With DFT (r2SCAN), we obtain for orthorhombic Co3 Mo4 Nb2 Ru3 [Pmm2] (superlattice with a 2 + 2 repeat) a computed energy band gap of 0.00 eV.

Calculations on a thin (101̄0)-oriented layer of As2 Ni1 Ti6 (about 12 Å thick, orientation given in the ordered crystal's axes, with niobium in place of the outermost titanium) with hybrid DFT (HSE06) yield a computed energy band gap of 0.00 eV.

Calculations on tetragonal Mg1 Ni1 O2 [P4/mmm] with GW (G0W0@r2SCAN) yield a computed energy band gap of 4.11 eV.

Calculations on SrRhIrP2 [P3221] with hybrid DFT (HSE06) yield a computed energy band gap of 0.62 eV.